Computed values

## monolayer PtS2 on Pt(111)
r2SCAN+rVV10 results
unrelaxed work of adhesion: 1.598 J/m²
monolayer–substrate separation: 2.181 Å
WF of the contact: 5.849 eV
vacuum level (VL) shift due to the added sheet: -0.438 eV

## amorphous O₀.₇₁₄₃Nb₀.₂₈₅₇, substitutional N impurity at the O site, avg. over sites, E_F = 0 at the VBM, N₂ and O₂ molecule references
DFT-HSE06 results
remark: this method failed its lab check; a learned potential made the glass
defect formation enthalpy in charge state +1: 2.15 eV
defect formation enthalpy in charge state 0: 5.16 eV
defect formation enthalpy in charge state -1: 6.88 eV

## Zr-Ti-Bi compound Zr₆TiBi₂ (space group P6̄2m)
DFT-r2SCAN results
Bi NQCC (absolute value): 69.0 MHz
highest nuclear quadrupole resonance frequency of bismuth: 11.5 MHz

## Y-Co-Al compound YCoAl₂ (space group Cmcm)
DFT-r2SCAN results
phonon energy at which the cumulative resistivity at 77 K reaches 50% of its total: 16 meV

## CaWO4 (space group I41/a), at 6 GPa
r2SCANh results
theoretical smallest direct gap: 5.377 eV

## lithium lead magnesium oxide (Li₂PbMgO₄) (space group I4̄m2)
DFT-r2SCAN results
electron DOS mass m_de: 0.53 m_e
N_C (300 K): 9.6e+18 cm⁻³
hole effective mass m_p*: 2.2 m_e
m_dh*: 4.6 m_e
VB effective density of states at 300 K: 2.4e+20 cm⁻³
VB1–VB2 splitting: 0.01 eV

## antiperovskite Fe₃SnC
DFT-r2SCAN results
Fermi-level density of states g(E_F) in the presence of SOC: 0.42 per eV per atom

## Ca-Zn-Ru compound Ca₂ZnRu₂ (space group C2/m)
DFT-r2SCAN results
volume per atom: 20.6 Å^3/atom

## Zr-Pt-In compound Zr₂Pt₂In (space group P4/mbm)
DFT-r2SCAN results
unscreened plasma energy of the conduction electrons: 4.23 eV
minimum unscreened plasma energy over polarizations: 2.75 eV
lowest plasmon energy: 13.53 eV
solar-weighted absorptance of an optically thick sample: 42 %
luminous transmittance T_lum for a 10 nm thin film: 22 %
hyperbolic bandwidth: 0.00 eV

## rubidium beryllium fluoride (Rb₃Be₂F₈) (space group R3̄m)
DFT-r2SCAN results
net magnetic moment μ: 0.08 μB/atom

## lanthanum copper rhodium oxide (La₂CuRhO₆) (space group R3̄)
DFT-r2SCAN results
net magnetic moment μ: 0.20 μB/atom

## cesium telluride (CsTe₄) (space group P2₁/c)
r2SCAN+rVV10 results
bulk modulus divided by modulus of rigidity: 2.31
longitudinal sound velocity: 2.30 km/s
transverse acoustic velocity: 1.21 km/s
Debye sound velocity v_D: 1.35 km/s
Debye temperature: 117 K
minimum lattice thermal conductivity: 0.22 W m⁻¹ K⁻¹